Computed values

- Sr3MoO6 (R-3): r2SCAN meta-GGA magnetic moment 0.00 μB per formula unit
- BaHf₂VN₅ (Immm): r2SCAN meta-GGA magnetic moment 0.00 μB per formula unit
- double perovskite Sr₂DySbO₆: r2SCAN meta-GGA (remark: 4f moments left out) magnetic moment 0.00 μB per formula unit
- Mn₃Al₂Sn (P3̄m1): GGA-PBEsol (remark: another spin order may be lower) magnetic moment 4.51 μB per formula unit
- BeCdGe₂As₄ (I4̄): r2SCANh magnetic moment 0.00 μB per formula unit
- ScAsS (Pnma): r2SCAN+rVV10 magnetic moment 0.00 μB per formula unit
- Sr₆Ca₇H₂₆ (C2/m): r2SCAN meta-GGA magnetic moment 0.00 μB per formula unit
- Fe₄MnPdPt₄Ni₂ (P4mm): HSE12s (remark: another spin order may be lower) magnetic moment 20.87 μB per formula unit
- Li3CuCl4 (Pm-3m): r2SCAN meta-GGA magnetic moment 0.00 μB per formula unit
- Ba(IO₃)₂ (barium iodate) (R3): GGA-PBE magnetic moment 0.00 μB per formula unit
- Cu₂NiSn (Fm3̄m): HSEsol magnetic moment 0.00 μB per formula unit
- MnFe₂Al₃ (Cmmm): GGA-PBEsol (remark: another spin order may be lower) magnetic moment 3.16 μB per formula unit
- YMnAu4 (P4/mmm): GGA-PBEsol (remark: other calculations of this phase find no net moment) magnetic moment 3.93 μB per formula unit
- Na₄SnSe₄ (P4̄2₁c): r2SCAN+rVV10 magnetic moment 0.00 μB per formula unit
- Pb₂LuSbO₆ (C2/c): r2SCAN meta-GGA magnetic moment 0.00 μB per formula unit
- HgCr₂O₇ (P2₁): r2SCAN+U magnetic moment 0.00 μB per formula unit